First-principles data

Formula	Space group	Functional	Result
BiSbSeTe2	P2/m	r2SCAN+rVV10	unit cell volume (Z = 2) 320.3 Å³; volume per atom 32.03 Å³
Cd2Be4S3Se3	P3m1	PET-MAD-S 1.6 (machine-learned potential)	unit cell volume 230.5 Å³; number of atoms in the cell 12
HfMoO4	C2/m	r2SCAN+U	unit cell volume 145.6 Å³; number of formula units Z 2
GeSb2Te4	R-3m	DFT-LDA	unit cell volume (hexagonal axes, 21 atoms) 608.2 Å³
GaAl3N4	P-3m1	hybrid DFT (HSE06)	unit cell volume (8 atoms) 69.12 Å³; volume per atom 8.640 Å³
Hf2Ti3CN4	C2/m	DFT-LDA	unit cell volume 203.0 Å³; number of formula units Z 2
TiTa6V12WS38	P1	DFT (r2SCAN)	unit-cell volume (Z = 1) 1128 Å³
Al3GaP3As	Pmm2	optB88-vdW	conventional cell volume 171.4 Å³; number of formula units Z 1; volume per atom 21.43 Å³